| compound | theory | rubidium p-band centre (occupied states only) [eV] | F p-band minimum minus Rb p-band maximum [eV] |
|---|---|---|---|
| CsCl-type rubidium fluoride | r²SCAN | -7.81 | 6.40 |